Calculated properties

## Ru2LaGeP in I4mm, No. 107, (001) plane strained biaxially by +2%
HSE06 results
lowest ω_opt(Γ) (< 0 if imaginary): 112.8 cm⁻¹

## PbGe3 in Cmcm, No. 63
PBEsol results
remark: metallic, and in good metals electrons carry most of the heat; the lattice part leaves out scattering by electrons, so may be too high
lowest ω_opt(Γ) (< 0 if imaginary): 29.87 cm⁻¹
average lattice thermal conductivity at 300 K: 10.91 W/m·K
κl,avg (300 K, no isotope scattering): 11.15 W/m·K

## V4NbZr in F-43m, No. 216, +1% strain applied along the [111] axis
PET-OMAD-S (machine-learned potential) results
lowest ω_opt(Γ) (< 0 if imaginary): 129.7 cm⁻¹

## InZn3O4 in I-42m, No. 121
SevenNet-0 (machine-learned potential) results
lowest ω_opt(Γ) (< 0 if imaginary): 83.11 cm⁻¹

## Zn4BeSSe4 in R3m, No. 160
r²SCAN results
lowest ω_opt(Γ) (< 0 if imaginary): 41.24 cm⁻¹

## GaOsNbSr in F-43m, No. 216
PET-MAD-S 1.6+D3(BJ) (machine-learned potential) results
lowest ω_opt(Γ) (< 0 if imaginary): 129.0 cm⁻¹

## Ba3SrTa2O9 in P-3m1, +2.4% biaxial strain in the (10-10) plane, other dimensions held
PET-OMat-S (machine-learned potential) results
lowest ω_opt(Γ) (< 0 if imaginary): -79.68 cm⁻¹

## Sr2ZnO3 in Immm
BEEF-vdW results
lowest ω_opt(Γ) (< 0 if imaginary): -75.32 cm⁻¹